First-principles data

DFT (r2SCAN) gives LaN2 (C2/c, monoclinic) an elastic constant (C46) of 23.5 GPa.
DFT (r2SCAN) predicts that Cu2CdSiSeS3 (Cm, monoclinic) has an elastic constant (C44) of 40.7 GPa, an elastic constant (C55) of 39.4 GPa, an elastic constant (C66) of 18.8 GPa, an elastic constant (C15) of -0.9 GPa, an elastic constant (C25) of 0.1 GPa and an elastic constant (C35) of -0.3 GPa.
r2SCAN+U gives Sr4Mn3O8Cl2 (I4/mmm, tetragonal) an elastic constant (C11) of 224 GPa, an elastic constant (C12) of 87.8 GPa, an elastic constant (C13) of 36.7 GPa, an elastic constant (C33) of 62.5 GPa, an elastic constant (C44) of 48.8 GPa and an elastic constant (C66) of 102 GPa.
r2SCAN+rVV10 gives C8H12ClN3O (P-1, triclinic) an elastic constant (C45) of -0.6 GPa, an elastic constant (C46) of -1.1 GPa and an elastic constant (C56) of 4.3 GPa.
DFT (r2SCAN) predicts that Cu3GaCr8Se16 (R3m, rhombohedral) has an elastic constant (C11) of 124 GPa, an elastic constant (C12) of 58.9 GPa, an elastic constant (C13) of 56.3 GPa, an elastic constant (C33) of 124 GPa, an elastic constant (C44) of 29.8 GPa and an elastic constant (C14) of -2.1 GPa.
DFT (r2SCAN) gives Sr4Cu3Si (Pmm2) an elastic constant (C11) of 84.2 GPa, an elastic constant (C12) of 14.8 GPa, an elastic constant (C13) of 19.1 GPa, an elastic constant (C22) of 59.9 GPa, an elastic constant (C23) of 26.8 GPa and an elastic constant (C33) of 35.5 GPa.
DFT (r2SCAN) predicts that Ti6C3ON2 (C2/m, monoclinic) has an elastic constant (C11) of 532 GPa, an elastic constant (C12) of 133 GPa, an elastic constant (C13) of 135 GPa, an elastic constant (C22) of 526 GPa, an elastic constant (C23) of 150 GPa and an elastic constant (C33) of 517 GPa.
DFT (r2SCAN) gives Sr3Ag3In8 (Immm) an elastic constant (C11) of 101 GPa, an elastic constant (C12) of 35.8 GPa, an elastic constant (C13) of 23.3 GPa, an elastic constant (C22) of 71.0 GPa, an elastic constant (C23) of 34.0 GPa and an elastic constant (C33) of 83.6 GPa.
DFT (r2SCAN) gives Nd5Cu5O13 (P2/m, monoclinic) an elastic constant (C11) of 230 GPa, an elastic constant (C12) of 115 GPa, an elastic constant (C13) of 118 GPa, an elastic constant (C22) of 339 GPa, an elastic constant (C23) of 116 GPa and an elastic constant (C33) of 230 GPa.
DFT (r2SCAN) gives BaSrAgGe3 (Fmmm, orthorhombic) an elastic constant (C44) of 24.3 GPa, an elastic constant (C55) of 44.3 GPa and an elastic constant (C66) of 31.3 GPa.
DFT (r2SCAN) gives MgIr3 (Imm2) an elastic constant (C11) of 511 GPa, an elastic constant (C12) of 130 GPa, an elastic constant (C13) of 169 GPa, an elastic constant (C22) of 512 GPa, an elastic constant (C23) of 176 GPa and an elastic constant (C33) of 462 GPa.
DFT (r2SCAN) predicts that europium hexaboride (Pm-3m, cubic) has an elastic constant (C11) of 455 GPa, an elastic constant (C12) of 8.6 GPa and an elastic constant (C44) of 72.6 GPa. Experimentally, EuB6 (Pm-3m) has a C11 of 415 GPa (single crystal, 200 K, ultrasonic), a C12 of 42 GPa (single crystal, 200 K, ultrasonic) and a C44 of 60 GPa (single crystal, 200 K, ultrasonic).